Simulation summary

linear response in r2SCAN predicts that V3AlC2 (P6_3/mmc, hexagonal) has an electron-phonon coupling λ of 0.27.